With DFT (r2SCAN), we obtain for Be_Al-V_N in wurtzite AlN (P6₃mc) a (2+/+) level relative to the valence band maximum of 0.93 eV, a (+/0) level relative to the valence band maximum of 1.23 eV and an acceptor ionization energy (0/−) of 4.47 eV.